Computed values

Formula, Symmetry, Theory, Result
MnRhAs₂, "P3̄m1, no. 164", r²SCAN, bare conduction-electron plasma energy E_p 4.81 eV; smallest principal Drude plasma energy ħω_p 4.51 eV; energy of the lowest-lying plasmon 19.21 eV; solar energy absorption of an opaque layer 43 %; daylight transmittance of a 10 nm film 25 %; energy width ΔE of the hyperbolic window 0.00 eV
Ti₂MnB₂, "P4/mbm, no. 127", r²SCAN, bare conduction-electron plasma energy E_p 3.33 eV; smallest principal Drude plasma energy ħω_p 2.54 eV; energy of the lowest-lying plasmon 12.40 eV; solar energy absorption of an opaque layer 45 %; daylight transmittance of a 10 nm film 15 %; energy width ΔE of the hyperbolic window 0.00 eV
Ba₃Cu₂, "P3̄m1, no. 164", r²SCAN, bare conduction-electron plasma energy E_p 3.20 eV; energy of the lowest-lying plasmon 7.88 eV; plasmonic figure of merit −ε′/ε″ at 633 nm 0.51; solar energy absorption of an opaque layer 46 %; daylight transmittance of a 10 nm film 63 %; energy width ΔE of the hyperbolic window 0.00 eV
NiIr₃Sb₈, "P2/m, no. 10", r²SCAN, bare conduction-electron plasma energy E_p 3.66 eV; smallest principal Drude plasma energy ħω_p 2.55 eV; energy of the lowest-lying plasmon 18.31 eV; solar energy absorption of an opaque layer 51 %; daylight transmittance of a 10 nm film 25 %; energy width ΔE of the hyperbolic window 0.00 eV
V4Ru5Ir, C2/m, r²SCAN, bare conduction-electron plasma energy E_p 3.29 eV; smallest principal Drude plasma energy ħω_p 2.33 eV; energy of the lowest-lying plasmon 10.82 eV; solar energy absorption of an opaque layer 34 %; daylight transmittance of a 10 nm film 7 %; energy width ΔE of the hyperbolic window 0.00 eV
Cu₃Ag, "P2₁/m, no. 11", r²SCAN, bare conduction-electron plasma energy E_p 8.49 eV; smallest principal Drude plasma energy ħω_p 8.42 eV; plasmonic figure of merit −ε′/ε″ at 633 nm 1.7; solar energy absorption of an opaque layer 18 %; daylight transmittance of a 10 nm film 44 %; energy width ΔE of the hyperbolic window 0.00 eV
ZrNbSi, Pnma, r²SCAN, bare conduction-electron plasma energy E_p 3.01 eV; smallest principal Drude plasma energy ħω_p 2.57 eV; energy of the lowest-lying plasmon 18.59 eV; solar energy absorption of an opaque layer 44 %; daylight transmittance of a 10 nm film 22 %; energy width ΔE of the hyperbolic window 0.00 eV
LaPd₂Al₃, "Cmcm, no. 63", r²SCAN, bare conduction-electron plasma energy E_p 3.54 eV; smallest principal Drude plasma energy ħω_p 3.23 eV; energy of the lowest-lying plasmon 13.38 eV; plasmonic figure of merit −ε′/ε″ at 633 nm 0.02; solar energy absorption of an opaque layer 44 %; daylight transmittance of a 10 nm film 26 %
BaCa₄Zn₂, "Cmmm, no. 65", r²SCAN, bare conduction-electron plasma energy E_p 2.71 eV; smallest principal Drude plasma energy ħω_p 2.45 eV; energy of the lowest-lying plasmon 8.61 eV; plasmonic figure of merit −ε′/ε″ at 633 nm 1.2; solar energy absorption of an opaque layer 35 %; daylight transmittance of a 10 nm film 54 %
NiIr2Ge4, C2/m, r²SCAN, bare conduction-electron plasma energy E_p 3.91 eV; smallest principal Drude plasma energy ħω_p 2.84 eV; energy of the lowest-lying plasmon 19.52 eV; solar energy absorption of an opaque layer 48 %; daylight transmittance of a 10 nm film 25 %; energy width ΔE of the hyperbolic window 0.00 eV
La₆Mg₂CoN, "I4/m, no. 87", r²SCAN, bare conduction-electron plasma energy E_p 2.15 eV; smallest principal Drude plasma energy ħω_p 1.84 eV; energy of the lowest-lying plasmon 10.65 eV; plasmonic figure of merit −ε′/ε″ at 633 nm 0.11; solar energy absorption of an opaque layer 43 %; daylight transmittance of a 10 nm film 30 %
Ba₂PtGa₅, "Cmcm, no. 63", r²SCAN, bare conduction-electron plasma energy E_p 2.79 eV; smallest principal Drude plasma energy ħω_p 1.95 eV; energy of the lowest-lying plasmon 11.99 eV; plasmonic figure of merit −ε′/ε″ at 633 nm 0.05; solar energy absorption of an opaque layer 41 %; daylight transmittance of a 10 nm film 26 %
Rb₂PaW₃O₁₂, "R3̄m, no. 166", r²SCAN, bare conduction-electron plasma energy E_p 1.85 eV; smallest principal Drude plasma energy ħω_p 1.73 eV; energy of the lowest-lying plasmon 0.98 eV; photon-energy span of the clear window above the plasmon 2.55 eV; solar energy absorption of an opaque layer 82 %; daylight transmittance of a 10 nm film 95 %
Ti₂MnCo, "Fm3̄m, no. 225", r²SCAN, bare conduction-electron plasma energy E_p 3.17 eV; energy of the lowest-lying plasmon 10.18 eV; solar energy absorption of an opaque layer 42 %; daylight transmittance of a 10 nm film 13 %; avg. Im ε_inter for λ from 800 to 2500 nm 38
Sc₃Ni₂In₄, "P6̄, no. 174", r²SCAN, bare conduction-electron plasma energy E_p 2.94 eV; smallest principal Drude plasma energy ħω_p 1.06 eV; energy of the lowest-lying plasmon 12.92 eV; solar energy absorption of an opaque layer 44 %; daylight transmittance of a 10 nm film 21 %; energy width ΔE of the hyperbolic window 0.43 eV
La2Ir2Cu, Immm, r²SCAN, bare conduction-electron plasma energy E_p 4.05 eV; smallest principal Drude plasma energy ħω_p 3.53 eV; energy of the lowest-lying plasmon 12.47 eV; solar energy absorption of an opaque layer 47 %; daylight transmittance of a 10 nm film 25 %; energy width ΔE of the hyperbolic window 0.00 eV
CaBi₂Sb, "P4/mmm, no. 123", r²SCAN+rVV10, bare conduction-electron plasma energy E_p 7.09 eV; smallest principal Drude plasma energy ħω_p 6.87 eV; energy of the lowest-lying plasmon 13.94 eV; plasmonic figure of merit −ε′/ε″ at 633 nm 1.3; solar energy absorption of an opaque layer 22 %; daylight transmittance of a 10 nm film 22 %
Tb₂ReB₆, "Pbam, no. 55", r²SCAN, bare conduction-electron plasma energy E_p 2.32 eV; smallest principal Drude plasma energy ħω_p 1.30 eV; energy of the lowest-lying plasmon 19.02 eV; solar energy absorption of an opaque layer 56 %; daylight transmittance of a 10 nm film 31 %; energy width ΔE of the hyperbolic window 0.00 eV
Fe3B, Cmcm, r²SCAN, bare conduction-electron plasma energy E_p 5.04 eV; smallest principal Drude plasma energy ħω_p 4.98 eV; energy of the lowest-lying plasmon 23.29 eV; plasmonic figure of merit −ε′/ε″ at 633 nm 0.05; solar energy absorption of an opaque layer 39 %; daylight transmittance of a 10 nm film 22 %
Hf₄ZnSnC₂, "P6̄m2, no. 187", r²SCAN, bare conduction-electron plasma energy E_p 3.81 eV; smallest principal Drude plasma energy ħω_p 1.44 eV; energy of the lowest-lying plasmon 16.87 eV; plasmonic figure of merit −ε′/ε″ at 633 nm 0.04; solar energy absorption of an opaque layer 45 %; daylight transmittance of a 10 nm film 30 %
La3Pd3Zn, Cmcm, r²SCAN, bare conduction-electron plasma energy E_p 2.90 eV; smallest principal Drude plasma energy ħω_p 2.29 eV; energy of the lowest-lying plasmon 10.84 eV; plasmonic figure of merit −ε′/ε″ at 633 nm 0.47; solar energy absorption of an opaque layer 40 %; daylight transmittance of a 10 nm film 36 %
Pd8AuSb2, C2/m, r²SCAN, bare conduction-electron plasma energy E_p 4.18 eV; smallest principal Drude plasma energy ħω_p 3.93 eV; plasmonic figure of merit −ε′/ε″ at 633 nm 0.34; solar energy absorption of an opaque layer 36 %; daylight transmittance of a 10 nm film 27 %; energy width ΔE of the hyperbolic window 0.00 eV
MgZr₂Pt₂, "P4/mbm, no. 127", r²SCAN, bare conduction-electron plasma energy E_p 3.80 eV; smallest principal Drude plasma energy ħω_p 3.19 eV; energy of the lowest-lying plasmon 10.33 eV; plasmonic figure of merit −ε′/ε″ at 633 nm 0.06; solar energy absorption of an opaque layer 41 %; daylight transmittance of a 10 nm film 26 %
CaIn6Bi, Cmmm, r²SCAN, bare conduction-electron plasma energy E_p 6.02 eV; smallest principal Drude plasma energy ħω_p 5.77 eV; energy of the lowest-lying plasmon 11.30 eV; plasmonic figure of merit −ε′/ε″ at 633 nm 1.4; solar energy absorption of an opaque layer 18 %; daylight transmittance of a 10 nm film 17 %